First-principles data

Q: What does r2SCAN+rVV10 give for BiInO3 (R-3)?
A: The cell volume (hexagonal axes) is 467.1 Å³ and the number of atoms in the cell is 30.

Q: What does SevenNet-l3i5 (machine-learned potential) give for MgSc2Pb2 (P4/mbm)?
A: The unit cell volume is 252.4 Å³, the number of atoms in the cell is 10 and the volume per atom is 25.24 Å³.

Task: estimate the DFT (r2SCAN) result for tetragonal Y2BC2 (I4/mmm).
Answer: cell volume V 144.7 Å³ and number of formula units Z 2

Task: estimate the DFT (r2SCAN) result for FeAs (P4/nmm).
Answer: unit cell volume (4 atoms) 84.20 Å³ and volume per atom 21.05 Å³

Q: What does r2SCAN+rVV10 give for tetragonal KPtGa (P4/nmm)?
A: The unit cell volume is 146.6 Å³ and the number of formula units Z is 2.

Task: estimate the DFT-PBEsol result for β-MgAgSb (P4/nmm).
Answer: cell volume V 130.2 Å³ and number of formula units Z 2

Q: What does r2SCAN+rVV10 give for orthorhombic CrVTe4 (Pnma)?
A: The volume of the unit cell (Z = 8) is 1251 Å³ and the volume per atom is 26.07 Å³.

Q: What does OFR2 give for TiNb2CN2 (P-3m1)?
A: The conventional cell volume is 62.58 Å³ and the number of atoms in the cell is 6.

Q: What does DFT-PBEsol give for layered perovskite Sr2MoO4 (I4/mmm)?
A: The unit cell volume is 193.3 Å³ and the number of formula units Z is 2.

Q: What does PBE+D3 give for rhombohedral TlBiS2 (R-3m)?
A: The unit-cell volume (hexagonal axes, Z = 3) is 320.0 Å³.

Q: What does DFT-PBEsol give for trigonal VMoN2 (P-3m1)?
A: The unit cell volume (4 atoms) is 36.63 Å³.

Task: estimate the rigid-ion Morse (force field) result for Co2CrFe3O8 (R-3m) (remark: not the ground state).
Answer: volume of the conventional unit cell (hexagonal axes, Z = 3) 435.3 Å³

Q: What does DFT (r2SCAN) give for Ti2Co2Ag (Immm) (remark: doubtful)?
A: The volume of the unit cell is 144.0 Å³ and the number of formula units Z is 2.

Q: What does PET-OMat-S (machine-learned potential) give for SrPtNi4 (P-6m2)?
A: The cell volume (6 atoms) is 92.84 Å³.

Q: What does vdW-DF-cx give for hexagonal GaBNAs (P-6m2)?
A: The cell volume (Z = 1) is 65.96 Å³.

Task: estimate the PET-OMat-S (machine-learned potential) result for orthorhombic CsGeBr3 (Pnma).
Answer: conventional cell volume 728.7 Å³ and number of formula units Z 4